Calculated properties

compound  space group  method  computed minimum direct energy gap [eV]
tetragonal strontium magnesium zinc nitride SrMgZnN2  I4mm, #107  MS1  0.493